DFT results

the Boltzmann equation for a metal (on r2SCAN's electron-phonon coupling, with PBEsol's spin-orbit correction) gives Hf2B2N in P63/mmc (spin-orbit: if heavy) a phonon contribution to the electrical resistivity at 300 K of 25.81 μΩ·cm, a ρph(300 K) along the best-conducting direction (r2SCAN, SOC-corrected where applicable) of 23.37 μΩ·cm, a maximum-to-minimum directional resistivity ratio from r2SCAN with any spin-orbit coupling correction of 1.16, an electronic mean free path ℓ at T = 300 K from r²SCAN, with any spin–orbit coupling correction included of 5.2 nm, a r2SCAN Drude scattering time τ of electrons at 300 K, including any SOC correction of 7.9 fs and a r2SCAN resistivity of a square wire of width 8 nm at 300 K, including any spin-orbit correction of 35.9 μΩ·cm. phonons alone in r2SCAN, at 300 K predicts that Zr3Sc4Mg2N9 in Immm (spin-orbit: if heavy) has a phonon contribution to the electrical resistivity at 300 K of 20.74 μΩ·cm and an electronic mean free path ℓ at T = 300 K from r²SCAN, with any spin–orbit coupling correction included of 17.0 nm. phonons alone in PBEsol, with the spins held in order, at 300 K gives Au3Mn in Pm-3m a phonon contribution to the electrical resistivity at 300 K of 18.94 μΩ·cm and a phonon-limited electron mean free path at 300 K of 6.9 nm.